{"formula": "Pd8GeAs2", "sg": "C2/m", "xc": "r2SCAN", "absolute value of eQV_zz/h at the arsenic nucleus [MHz]": 24.3, "maximum arsenic nuclear quadrupole resonance (NQR) frequency [MHz]": 13.5}
{"formula": "ZnCo4Ge2", "sg": "R-3m", "xc": "r2SCAN", "absolute value of eQV_zz/h at the germanium nucleus [MHz]": 6.24, "maximum germanium nuclear quadrupole resonance (NQR) frequency [MHz]": 1.03}
{"formula": "Cd2Mg2RbSb3", "sg": "Pmmm", "xc": "r2SCAN+rVV10", "absolute value of eQV_zz/h at the magnesium nucleus [MHz]": 5.05, "maximum magnesium nuclear quadrupole resonance (NQR) frequency [MHz]": 1.37, "Cd-site V_zz [×10²¹ V/m²]": -10.3, "Cd quadrupolar asymmetry parameter η_Q": 0.30}
{"formula": "MnLi2I4", "sg": "I-42m", "xc": "r2SCAN+U+rVV10", "absolute value of eQV_zz/h at the manganese nucleus [MHz]": 15.3, "maximum manganese nuclear quadrupole resonance (NQR) frequency [MHz]": 4.58, "I-site V_zz [×10²¹ V/m²]": 17.0, "I quadrupolar asymmetry parameter η_Q": 0.99, "absolute value of eQV_zz/h at the iodine nucleus [MHz]": 283, "maximum iodine nuclear quadrupole resonance (NQR) frequency [MHz]": 74.9}
{"formula": "SrCuGe", "sg": "Imm2", "xc": "r2SCAN", "absolute value of eQV_zz/h at the germanium nucleus [MHz]": 66.2, "maximum germanium nuclear quadrupole resonance (NQR) frequency [MHz]": 11.0}
{"formula": "BiLa2Tl3Te6", "sg": "C2/m", "xc": "r2SCAN+rVV10", "absolute value of eQV_zz/h at the bismuth nucleus [MHz]": 109, "maximum bismuth nuclear quadrupole resonance (NQR) frequency [MHz]": 18.0}
{"formula": "Pt6MoNb", "sg": "Pmm2", "xc": "r2SCAN", "absolute value of eQV_zz/h at the molybdenum nucleus [MHz]": 1.05, "maximum molybdenum nuclear quadrupole resonance (NQR) frequency [MHz]": 0.291}
{"formula": "ZnPd2Ta", "sg": "P4/mmm", "xc": "r2SCAN", "absolute value of eQV_zz/h at the palladium nucleus [MHz]": 3.31, "maximum palladium nuclear quadrupole resonance (NQR) frequency [MHz]": 0.994, "Zn-site V_zz [×10²¹ V/m²]": -0.17, "Zn quadrupolar asymmetry parameter η_Q": 0.00, "absolute value of eQV_zz/h at the zinc nucleus [MHz]": 0.488, "maximum zinc nuclear quadrupole resonance (NQR) frequency [MHz]": 0.146}
{"formula": "Sn3MnCu2S8", "sg": "R-3m", "xc": "r2SCAN", "absolute value of eQV_zz/h at the manganese nucleus [MHz]": 1.14, "maximum manganese nuclear quadrupole resonance (NQR) frequency [MHz]": 0.331, "Sn-site V_zz [×10²¹ V/m²]": 4.85, "Sn quadrupolar asymmetry parameter η_Q": 0.04}
{"formula": "C18H8Cl2CuI2N2O2", "sg": "P21/c", "xc": "r2SCAN+rVV10", "absolute value of eQV_zz/h at the chlorine nucleus [MHz]": 69.7, "maximum chlorine nuclear quadrupole resonance (NQR) frequency [MHz]": 34.9}
{"formula": "CsSbP2O8", "sg": "P-3", "xc": "r2SCAN", "absolute value of eQV_zz/h at the antimony nucleus [MHz]": 3.65, "maximum antimony nuclear quadrupole resonance (NQR) frequency [MHz]": 1.10, "P-site V_zz [×10²¹ V/m²]": -5.59, "P quadrupolar asymmetry parameter η_Q": 0.00}
{"formula": "PuCs2O2F4", "sg": "C2/m", "xc": "r2SCAN+U", "absolute value of eQV_zz/h at the oxygen nucleus [MHz]": 2.53, "maximum oxygen nuclear quadrupole resonance (NQR) frequency [MHz]": 0.759, "F-site V_zz [×10²¹ V/m²]": -4.23, "F quadrupolar asymmetry parameter η_Q": 0.99}